- Ga2NP (R3m): MACE-MPA-0+D3(BJ) (machine-learned potential) volume of the conventional unit cell (hexagonal axes) 375.6 Å³, number of atoms in the cell 24
- CaPt2GaPb (P4/nmm): SCAN volume of the unit cell (Z = 2) 204.6 Å³
- Pb15Zr16GeO48 (Imm2): HSE06 volume of the conventional unit cell 2326 Å³, number of atoms in the cell 160, volume per atom 14.54 Å³
- Ti2ZnSi (Pmmm): PET-MAD-S 1.6 (machine-learned potential) unit cell volume (4 atoms) 59.11 Å³
- Gd3Au3Bi4 (I-43d): r2SCAN+rVV10 unit cell volume (Z = 4) 1030 Å³
- Ti4FeNi (Cmmm): PET-OMat-S (machine-learned potential) unit cell volume (12 atoms) 172.5 Å³
- HfNbO3N (P21): r²SCAN unit cell volume 134.5 Å³, number of atoms in the cell 12
- ordered Sn0.25Si0.25Ge0.5 (Pmm2): PBEsol volume of the unit cell 99.36 Å³, number of atoms in the cell 4, volume per atom 24.84 Å³
- NaLi2Zr3Se4S2 (Fddd): r²SCAN cell volume 1878 Å³, number of formula units Z 8
- ZrTiZn2Si4 (P4mm): HSE03 unit cell volume 120.7 Å³, number of atoms in the cell 8
- Ca2N2S (C2/c): PET-MAD-S 1.6 (machine-learned potential) unit-cell volume 352.3 Å³, number of atoms in the cell 20, volume per atom 17.61 Å³
- Ga2AlAsSb2 (Imm2): PBE unit cell volume (Z = 2) 334.8 Å³